First-principles data

RbSrRuO<sub>3</sub> (space group C2/m, no. 12) by DFT (r2SCAN) -> unit cell volume (24 atoms) 412.1 Å³
platinum hydride (space group Fm-3m, no. 225) by DFT-PBEsol -> unit cell volume 71.03 Å³, number of formula units Z 4, volume per atom 8.879 Å³
Nb<sub>5</sub>Fe<sub>3</sub> (space group C2/m, no. 12) by DFT (r2SCAN) -> unit cell volume 761.3 Å³, number of formula units Z 6
SiPN3 (space group C2/m) by DFT (r2SCAN) -> unit cell volume (20 atoms) 168.0 Å³
SeS2 (space group C2) by PBE+D3(BJ) -> unit cell volume 285.0 Å³, number of atoms in the cell 12
cubic BAs (space group F-43m) by r2SCAN+D3(BJ) -> unit cell volume 108.3 Å³, number of atoms in the cell 8, volume per atom 13.54 Å³
WMoNi2P4 (space group P-6m2) by DFT (r2SCAN) -> unit cell volume 107.2 Å³, number of formula units Z 1
Sr<sub>2</sub>SiSe<sub>2</sub>S<sub>2</sub> (space group Ama2, no. 40) by r2SCAN+rVV10 -> unit cell volume (Z = 4) 731.9 Å³
HfV<sub>4</sub>W (space group F-43m, no. 216) by hybrid DFT (HSE06) -> unit cell volume (Z = 4) 356.0 Å³, volume per atom 14.84 Å³
InGa<sub>3</sub>BP<sub>5</sub> (space group Cm, no. 8) by PET-OMat-S (machine-learned potential) -> unit cell volume 400.1 Å³, number of atoms in the cell 20
SiSn (space group P6<sub>3</sub>mc, no. 186) by revPBE -> unit cell volume 113.7 Å³, number of formula units Z 2, volume per atom 28.43 Å³
CaMgCo<sub>4</sub>O<sub>8</sub> (space group Amm2, no. 38) by DFT (LDA) -> unit cell volume (28 atoms) 240.8 Å³, volume per atom 8.601 Å³
FeGa<sub>4</sub> (space group Im-3m, no. 229) by DFT (r2SCAN) -> unit cell volume 170.3 Å³, number of atoms in the cell 10
HfRhPtIn (space group I-4m2, no. 119) by DFT (LDA) -> unit cell volume 130.8 Å³, number of atoms in the cell 8, volume per atom 16.35 Å³
In<sub>4</sub>SbBi<sub>3</sub> (space group P-43m, no. 215) by SG4 -> unit cell volume 296.4 Å³, number of formula units Z 1
Pb<sub>4</sub>CCl<sub>4</sub> (space group I4/mmm, no. 139) by PET-OMAD-S (machine-learned potential) -> unit cell volume (18 atoms) 438.4 Å³, volume per atom 24.36 Å³
PdAg<sub>5</sub> (space group Cmmm, no. 65) by DFT (r2SCAN) -> unit cell volume (Z = 2) 201.9 Å³, volume per atom 16.82 Å³
Li<sub>4</sub>Cl<sub>3</sub>Br (space group C2/m, no. 12) by MACE-MPA-0 (machine-learned potential) -> unit cell volume 291.4 Å³, number of formula units Z 2
LaRuSi (space group P4/nmm, no. 129) by DFT (r2SCAN) -> unit cell volume 129.4 Å³, number of atoms in the cell 6
face-centered cubic lead by MACE-MPA-0 (machine-learned potential) -> unit cell volume 125.1 Å³, number of atoms in the cell 4
CdCrF<sub>6</sub> (space group R-3, no. 148) by LDA+U -> unit cell volume (hexagonal axes) 293.6 Å³, number of atoms in the cell 24, volume per atom 12.23 Å³
C₂H₃O₇PU (space group P2₁/c) by r2SCAN+rVV10 -> unit cell volume (56 atoms) 645.1 Å³
MgInN (space group P-3m1) by DFT (r2SCAN) -> unit cell volume 192.1 Å³, number of formula units Z 4
Sr16Ti6IrNbO32 (space group P-1) by r2SCANh -> unit cell volume 765.0 Å³, number of atoms in the cell 56
CsKMgSe<sub>2</sub> (space group P-4m2, no. 115) by DFT-PBEsol -> unit cell volume (Z = 1) 167.6 Å³, volume per atom 33.51 Å³
KF (space group Fm-3m) by PET-MAD-S 1.6+D3(BJ) (machine-learned potential) -> unit cell volume (8 atoms) 147.8 Å³, volume per atom 18.48 Å³
CdSnSTe (space group R3m, no. 160) by DFT-PBEsol -> unit cell volume (hexagonal axes) 359.4 Å³, number of atoms in the cell 12
CdBi<sub>2</sub> (space group I4<sub>1</sub>22, no. 98) by PET-MAD-S 1.6 (machine-learned potential) -> unit cell volume (Z = 4) 422.4 Å³
fluorite-type magnesium fluoride (space group Fm-3m, no. 225) by rVV10 -> unit cell volume 122.9 Å³, number of atoms in the cell 12
RbSmTe<sub>2</sub> (space group R-3m, no. 166) by r2SCAN+rVV10 -> unit cell volume (hexagonal axes, 12 atoms) 458.3 Å³
TiSnO<sub>4</sub> (space group I-4m2, no. 119) by SG4 -> unit cell volume (Z = 2) 152.3 Å³
Cd<sub>2</sub>Ge<sub>3</sub>O<sub>8</sub> (space group C2/m, no. 12) by DFT-PBEsol -> unit cell volume 298.0 Å³, number of atoms in the cell 26, volume per atom 11.46 Å³